{"formula": "HfNbCu2Sn4", "sg": "P4mm", "xc": "r2SCAN", "shear modulus [GPa]": 52.0, "Young's modulus [GPa]": 135, "Poisson ratio": 0.30, "density [g/cm³]": 9.45, "hydrostatic bulk modulus [GPa]": 112, "universal anisotropy index": 0.30}
{"formula": "Tl2Cu2ZrTe4", "sg": "C222", "xc": "r²SCAN+rVV10", "shear modulus [GPa]": 13, "Young's modulus [GPa]": 35}
{"formula": "La2BiSbO4Se2", "sg": "Amm2", "xc": "r2SCAN", "shear modulus [GPa]": 43, "Young's modulus [GPa]": 110}
{"formula": "BaB4S7", "sg": "Pmn2_1", "xc": "r2SCAN", "shear modulus [GPa]": 54.3, "Young's modulus [GPa]": 129, "Poisson ratio": 0.19, "density [g/cm³]": 3.35, "hydrostatic bulk modulus [GPa]": 69.6, "universal anisotropy index": 0.17}
{"formula": "phosphoryl nitride", "sg": "Cc", "xc": "r2SCAN", "shear modulus [GPa]": 57.8, "Young's modulus [GPa]": 130, "Poisson ratio": 0.13, "density [g/cm³]": 2.69, "hydrostatic bulk modulus [GPa]": 54.3, "universal anisotropy index": 0.80, "lab value": "PON (cristobalite-type, I-42d): bulk modulus = 83 GPa (298 K, nonhydrostatic compression, Birch-Murnaghan fit spanning a subtle transition at 12-20 GPa, synchrotron X-ray diffraction)"}
{"formula": "TiSnO4", "sg": "I-4m2", "xc": "r2SCAN", "shear modulus [GPa]": 51.6, "Young's modulus [GPa]": 142, "Poisson ratio": 0.37, "density [g/cm³]": 5.06, "hydrostatic bulk modulus [GPa]": 185, "universal anisotropy index": 0.98}
{"formula": "Ta2PtAl3", "sg": "R-3m", "xc": "r2SCAN", "shear modulus [GPa]": 126, "Young's modulus [GPa]": 312, "Poisson ratio": 0.23, "density [g/cm³]": 11.4, "hydrostatic bulk modulus [GPa]": 193, "universal anisotropy index": 0.03}
{"formula": "CuAu-I ordered InGaAs2", "sg": "P-4m2", "xc": "r²SCAN+rVV10", "shear modulus [GPa]": 36, "Young's modulus [GPa]": 91}
{"formula": "Hf(Se2O5)(SeO4)", "sg": "Cc", "xc": "r2SCAN", "shear modulus [GPa]": 21.5, "Young's modulus [GPa]": 56.4, "Poisson ratio": 0.31, "density [g/cm³]": 4.49, "hydrostatic bulk modulus [GPa]": 46.7, "universal anisotropy index": 0.85}
{"formula": "KTl3Co8S8", "sg": "P4/mmm", "xc": "r2SCAN", "shear modulus [GPa]": 27, "Young's modulus [GPa]": 69}
{"formula": "ScWC2", "sg": "R-3m", "xc": "r2SCAN", "shear modulus [GPa]": 196, "Young's modulus [GPa]": 474}
{"formula": "BaIn6Sn", "sg": "P4/mmm", "xc": "r2SCAN", "shear modulus [GPa]": 13, "Young's modulus [GPa]": 34}
{"formula": "CaAgIn6", "sg": "P4/mmm", "xc": "r2SCAN", "shear modulus [GPa]": 6.2, "Young's modulus [GPa]": 17.6, "Poisson ratio": 0.43, "density [g/cm³]": 6.54, "hydrostatic bulk modulus [GPa]": 38.4, "universal anisotropy index": 9.0}
{"formula": "Co(BF4)2", "sg": "C2/c", "xc": "r²SCAN+U+rVV10", "shear modulus [GPa]": 9.3, "Young's modulus [GPa]": 22.9, "Poisson ratio": 0.23, "density [g/cm³]": 3.09, "hydrostatic bulk modulus [GPa]": 12.2, "universal anisotropy index": 1.9}
{"formula": "PtAg6Au", "sg": "P4/mmm", "xc": "r2SCAN", "shear modulus [GPa]": 37.8, "Young's modulus [GPa]": 103, "Poisson ratio": 0.36, "density [g/cm³]": 12.7, "hydrostatic bulk modulus [GPa]": 125, "universal anisotropy index": 1.1}
{"formula": "TiCu5", "sg": "F-43m", "xc": "r2SCAN", "shear modulus [GPa]": 68.0, "Young's modulus [GPa]": 179, "Poisson ratio": 0.31, "density [g/cm³]": 8.10, "hydrostatic bulk modulus [GPa]": 158, "universal anisotropy index": 0.11}
{"formula": "Mn3Pd12Sb", "sg": "P4/mmm", "xc": "r2SCAN", "shear modulus [GPa]": 56.3, "Young's modulus [GPa]": 151, "Poisson ratio": 0.35, "density [g/cm³]": 10.7, "hydrostatic bulk modulus [GPa]": 163, "universal anisotropy index": 0.89}
{"formula": "BaLaMnNbO6", "sg": "P1", "xc": "r²SCAN+U", "shear modulus [GPa]": 61.6, "Young's modulus [GPa]": 161, "Poisson ratio": 0.31, "density [g/cm³]": 6.31, "hydrostatic bulk modulus [GPa]": 137, "universal anisotropy index": 0.23}
{"formula": "Cu2ScGaO4", "sg": "P-3m1", "xc": "r2SCAN", "shear modulus [GPa]": 53.9, "Young's modulus [GPa]": 145, "Poisson ratio": 0.35, "density [g/cm³]": 5.37, "hydrostatic bulk modulus [GPa]": 150, "universal anisotropy index": 2.6}
{"formula": "lithium scandium oxide", "sg": "I4_1/amd", "xc": "r2SCAN", "shear modulus [GPa]": 87.3, "Young's modulus [GPa]": 214, "Poisson ratio": 0.23, "density [g/cm³]": 3.44, "hydrostatic bulk modulus [GPa]": 114, "universal anisotropy index": 1.1}
{"formula": "BaCr(PO4)2", "sg": "C2/m", "xc": "r²SCAN+U", "shear modulus [GPa]": 46.7, "Young's modulus [GPa]": 116, "Poisson ratio": 0.24, "density [g/cm³]": 3.97, "hydrostatic bulk modulus [GPa]": 64.3, "universal anisotropy index": 0.69}
{"formula": "MgFe2(PO4)2(OH)2·8H2O", "sg": "P-1", "xc": "r²SCAN+U", "shear modulus [GPa]": 30.7, "Young's modulus [GPa]": 77.6, "Poisson ratio": 0.26, "density [g/cm³]": 2.39, "hydrostatic bulk modulus [GPa]": 52.7, "universal anisotropy index": 0.62, "lab value": "density = 2.38 g/cm³ (ushkovite)"}
{"formula": "MnTiTe4", "sg": "P-3m1", "xc": "r²SCAN+rVV10", "shear modulus [GPa]": 15.4, "Young's modulus [GPa]": 39.5, "Poisson ratio": 0.28, "density [g/cm³]": 6.26, "hydrostatic bulk modulus [GPa]": 27.5, "universal anisotropy index": 2.3}
{"formula": "filled skutterudite EuFe4P12", "xc": "r2SCAN", "shear modulus [GPa]": 132, "Young's modulus [GPa]": 309, "Poisson ratio": 0.17, "density [g/cm³]": 5.25, "hydrostatic bulk modulus [GPa]": 157, "universal anisotropy index": 0.01}